Y8Pt3Se4S (R-3m); r2SCAN; real dielectric function ε_1(633 nm): 2.2; imaginary permittivity ε″ at 633 nm: 4.4
tetragonal Ba2MgAg3As4 (barium magnesium silver arsenide) (P-4m2); r2SCAN; real dielectric function ε_1(633 nm): 10; imaginary permittivity ε″ at 633 nm: 6.1
orthorhombic Ti6C4P (Cmcm); r2SCAN; real dielectric function ε_1(633 nm): 6.9; imaginary permittivity ε″ at 633 nm: 19
tetragonal CoNi2InB (cobalt nickel indium boride) (P4/mmm); r2SCAN; real dielectric function ε_1(633 nm): -1.8; imaginary permittivity ε″ at 633 nm: 14
Ir4PdIn5 (P4/mmm); r2SCAN; real dielectric function ε_1(633 nm): 0.03; imaginary permittivity ε″ at 633 nm: 12
orthorhombic La4Te2S3 (Cmce); r2SCAN+rVV10; real dielectric function ε_1(633 nm): 5.8; imaginary permittivity ε″ at 633 nm: 1.9
hexagonal HfPdGa intermetallic (P-62m); r2SCAN; real dielectric function ε_1(633 nm): 10; imaginary permittivity ε″ at 633 nm: 24
monoclinic HfZr5C5 (hafnium zirconium carbide) (C2/m); r2SCAN; imaginary permittivity ε″ at 633 nm: 18
TaVC2 (R-3m); r2SCAN; real dielectric function ε_1(633 nm): -0.38; imaginary permittivity ε″ at 633 nm: 15
hexagonal LaRhAs (lanthanum rhodium arsenide) (P-6m2); r2SCAN; real dielectric function ε_1(633 nm): -1.7; imaginary permittivity ε″ at 633 nm: 19
hexagonal Hf2PtP2 (hafnium platinum phosphide) (P6_3/mmc); r2SCAN; real dielectric function ε_1(633 nm): 5.0; imaginary permittivity ε″ at 633 nm: 21
tetragonal La2NiZn3Ga4 intermetallic (P-4m2); r2SCAN; real dielectric function ε_1(633 nm): -3.3; imaginary permittivity ε″ at 633 nm: 20